At the DFT-r2SCAN level, MoFeNi (C2/m) shows a magnetisation μ0M of 0.66 T and a spin polarization at the Fermi level of -25 %. According to r2SCAN+U+rVV10, KAgMn₂Br₆ (C2/c) has a calculated minimum direct band gap of 3.18 eV. According to r2SCAN+rVV10, the W₀.₅Mo₀.₅Te₂/HfSe₂ vdW heterojunction has an Eb of 15.5 meV/Å², an interlayer spacing of 3.67 Å and an interface dipole energy of -0.131 eV. According to DFT-HSE06, delta-Al₃Ni₂ ([0001], [112̄0] shear strain component = +2.25%) has a min. optical phonon freq. at Γ (imag. as negative) of 204.5 cm-1. At the r2SCAN+rVV10 level, a-Si₀.₈₇Ge₀.₁₃O₂ (remark: a learned potential made the glass; the cells have voids) shows a dielectric constant (electronic part) of 2.19 and an ε(0) of 4.02. At the r2SCAN with HSE06 band edges level, a Be dopant on an Al site in Mg₃Al₁₄O₂₄ (Cm) (site at 0.67 0 0.67, multiplicity 2, Wyckoff letter a) (remark: further charges may be stable) shows a (0/−) CTL above the VBM of 1.94 eV and a (0/−) CTL below the CBM of 4.49 eV. At the DFT-r2SCAN level, Zr₂ZnAl₃(202̄5) (R3̄m) shows a WF of 3.8 eV. According to DFT-r2SCAN, Sr₂Pd₂Zn₃ (C2/m) has a DOS(EF) of 0.44 per eV per atom.